Simulation summary

Task: estimate the hybrid DFT (HSE06) result for monoclinic AlLaTeSe in Pm, #6 (-1.5% [010] uniaxial strain).
Answer: largest Se–ligand distance in the first coordination shell 2.575 Å and mean transverse normal strain 0.477 %